Simulation summary

InAl3As3P [Amm2]
functional: HSE06
volume of the conventional unit cell (16 atoms): 375.8 Å³
volume per atom: 23.49 Å³

intermetallic ScAu2 [I4/mmm, no. 139]
functional: PET-OMAD-S (machine-learned potential)
cell volume V (6 atoms): 106.8 Å³

ErRh3C [Pm-3m]
functional: PBEsol
conventional cell volume: 69.52 Å³
number of formula units Z: 1

lutetium uranium hafnium oxide Lu2UHfO8 [I-4, no. 82]
functional: HSE06
unit cell volume: 284.2 Å³
number of formula units Z: 2